Simulation summary

DFT (r2SCAN) gives rhombohedral Ca3Mg2Ag7 (space group R-3m) a nearest neighbours (Mg–Ag) of 2.80 Å, a nearest neighbours (Ag–Ag) of 2.82 Å, a nearest neighbours (Ca–Ag) of 3.27 Å and a nearest neighbours (Ca–Mg) of 3.33 Å.
DFT (PBEsol) gives hexagonal TaRuCo (space group P63/mmc) (pressurized to 3 GPa) a lowest optical phonon at the zone centre (negative if imaginary) of 91.21 cm⁻¹.
r2SCAN+rVV10 predicts that eulytite-type Bi4Ge3O12 (110)/rhombohedral LaAlO3 (11-20) has a work of separation of 1.32 J/m², a shortest distance across of 1.84 Å and an interface dipole of -1.09 eV.
hybrid DFT (HSE06) gives the Mg-vacancy pair (MgSc–VSc) in C-type Sc2O3 a transition level above valence band (0/-1) of 1.39 eV and a transition level below conduction band (0/-1) of 4.30 eV.
DFT (r2SCAN) predicts that orthorhombic Pd4BiSe (space group Imma) has an electrons per atom (filled shells, Pd 4d) of 9.3, a band centre from the Fermi level (filled shells, Pd 4d) of -2.74 eV, an electrons per atom (filled shells, Bi 6s) of 1.8, a band centre from the Fermi level (filled shells, Bi 6s) of -11.15 eV, an electrons per atom (filled shells, Bi 6p) of 3.0 and a band centre from the Fermi level (filled shells, Bi 6p) of -3.85 eV.
r2SCAN+rVV10 predicts that C3H13CaO11P (space group P21) has an elastic constant (C44) of 18.9 GPa, an elastic constant (C55) of 10.6 GPa, an elastic constant (C66) of 18.0 GPa, an elastic constant (C15) of 2.6 GPa, an elastic constant (C25) of -3.2 GPa and an elastic constant (C35) of 1.4 GPa.
DFT (r2SCAN) predicts that tetragonal Sr2RuPt3Ge4 (space group P-4m2) has an interband ε2 (3 eV) of 8.2 and an interband ε2 (5 eV) of 5.4.
DFT (r2SCAN) gives orthorhombic MgPd5Al2 (space group Pbam) a plasma frequency of 3.76 eV, a rms Fermi velocity of 6.12 ×10⁵ m/s, a resistivity times mean free path of 22.9 ×10⁻¹⁶ Ω m², a lowest plasma frequency of 3.29 eV, a highest plasma frequency of 4.41 eV and a resistivity times mean free path along best axis of 18.3 ×10⁻¹⁶ Ω m².
DFT (LDA) predicts that tetragonal Sc2Sn (space group P4/nmm) has a calculated band gap of 0.0 eV.
r2SCAN shifted to the HSE06 gap predicts that monoclinic Na2CuCl4 (space group C2/m) has a refractive index at long wavelengths of 1.67, an electronic permittivity of 2.78, a refractive index at 589 nm of 1.70, a birefringence at long wavelengths of 0.142, a birefringence at 589 nm of 0.173 and a Abbe number of 20.
DFT (PBEsol) gives tetragonal Y2BiO2 (space group I4/mmm) (ε_biax = -1.2% in the (100) plane) a density of states within about 0.2 eV of the Fermi level of 0.120 states/eV per atom, an energy relative to the unstrained cell of 1.624 meV/atom and a mean in-plane stress, positive in tension of -1.261 GPa.
r2SCAN+U gives cubic Ba2FePdO6 (space group Fm-3m) an electrons per atom (filled shells, O 2p) of 5.1 and a band centre from the valence band top (filled shells, O 2p) of -2.03 eV.
r2SCAN with HSE06 band edges predicts that Li substituting for Be (LiBe) in tetragonal Zn3BeS4 (space group I-42m) has a unpaired electrons (charge +1) of 0.00, a unpaired electrons (charge 0) of 1 and a unpaired electrons (charge -1) of 0.00.
QSGW predicts that monoclinic Ga2Te3 (space group Cc) has a calculated band gap of 1.8 eV. Measurements on Ga2Te3 (sphalerite, F-43m) find a band gap of 1.35 eV (298 K).
hybrid DFT (HSE06) predicts that cubic Sr2AgSb (space group Fm-3m) (remark: doubtful: the gap is so narrow that the bands may be inverted) has a hole mass (harmonic mean over directions) of 0.078 m_e.
TPSS predicts that Mg2PbSnTe4 (space group P2/m) (remark: doubtful: it includes the strain energy of another functional's geometry) has a formation energy of -0.6 eV per atom.